BaAl2Te4(100) [P4/nbm] on a CuInSe2(101) [I-42d] substrate / r2SCAN+rVV10 / work of separation (WoS) 0.237 J/m^2 / d_min (film–substrate) 2.95 Å / interfacial dipole energy -0.547 eV
Mo2N(101) (anti-anatase structure)–TiAl(101) interface / r2SCAN+rVV10 (remark: this method failed its lab check) / interfacial cleavage energy 4.23 J/m^2 / effective work of adhesion min(W_sep, 2γ_metal) 4.09 J/m^2 / contact angle (CA) 0 degrees
Pm-3m TlBr(110) on C2/m Al2O3(100), fit 2 / r2SCAN+rVV10 / work of separation (WoS) 0.489 J/m^2 / d_min (film–substrate) 2.83 Å / interfacial dipole energy -0.103 eV
I-42d CdSiAs2(101) on P63/mmc AgAlO2(10-10) / r2SCAN+rVV10 / work of separation (WoS) 0.601 J/m^2 / d_min (film–substrate) 2.31 Å / interfacial dipole energy -0.370 eV
P-6m2 MoP(10-10) on Pca21 ZrO2(100) / r2SCAN+rVV10 (remark: this method failed a lab check: work of separation) / work of separation (WoS) 0.852 J/m^2
Imma Zn2SnO4(001) [spinel (100)] on I4/mmm BaO2(001) / r2SCAN+rVV10 / work of separation (WoS) 0.80 J/m^2 / d_min (film–substrate) 2.05 Å / interfacial dipole energy 0.91 eV
Mo3B2(100) [P4/mbm] on a FePt(001) [P4/mmm] substrate / r2SCAN+rVV10 / work of separation (WoS) 5.29 J/m^2 / d_min (film–substrate) 2.11 Å / Φ(Mo3B2) − Φ(FePt) -0.638 eV
FeAl6(001) [Cmcm] on a ZrRu(110) [Pm-3m] substrate, fit 2 / r2SCAN+rVV10 / work of separation (WoS) 3.48 J/m^2 / d_min (film–substrate) 2.46 Å / Φ(FeAl6) − Φ(ZrRu) 0.236 eV
Cmcm YSi(010) on P-1 HfZrO4(110) [baddeleyite (110)] / r2SCAN+rVV10 (remark: this method failed a lab check: work of separation) / work of separation (WoS) 1.37 J/m^2
VTc(110) [Pm-3m] on a TaN(100) [Fm-3m] substrate, fit 2 / r2SCAN+rVV10 / work of separation (WoS) 3.92 J/m^2 / d_min (film–substrate) 2.31 Å / Φ(VTc) − Φ(TaN) 1.68 eV
CaCO3(21-34) [R-3c] on an In6WO12(12-3-1) [R-3] substrate / r2SCAN+rVV10 / work of separation (WoS) 1.12 J/m^2 / d_min (film–substrate) 2.08 Å / interfacial dipole energy -0.08 eV
Zn(0001) on MoSi2(110) (molybdenum disilicide structure) / r2SCAN+rVV10 / interfacial cleavage energy 2.00 J/m^2 / effective work of adhesion min(W_sep, 2γ_metal) 1.15 J/m^2 / contact angle (CA) 0 degrees / interface distance d_int 2.37 Å
CuAlS2(101) [I-42d] on a ZnAs(010) [Pbca] substrate / r2SCAN+rVV10 / work of separation (WoS) 0.624 J/m^2 / d_min (film–substrate) 2.33 Å / interfacial dipole energy 0.640 eV
F-43m ZnS(110) on Fd-3m Si(100), fit 3 / r2SCAN+rVV10 / work of separation (WoS) 1.30 J/m^2 / d_min (film–substrate) 2.28 Å / interfacial dipole energy -0.248 eV
VIr3(110) [Pm-3m] on a CuInS2(110) [I-42d] substrate / r2SCAN+rVV10 (remark: this method failed a lab check: work of separation) / work of separation (WoS) 2.94 J/m^2
Au2O3(100) [Fdd2] on a Zn2SnO4(001) [Imma] [spinel (100)] substrate / r2SCAN+rVV10 / work of separation (WoS) 1.45 J/m^2 / d_min (film–substrate) 1.97 Å / interfacial dipole energy 0.362 eV